Computed values

According to r2SCAN+rVV10, hexagonal La$_{3}$HfSb$_{5}$ (space group P6$_{3}$/mcm, No. 193) has an energy of the cheapest swap of two unlike atoms of 3.06 eV.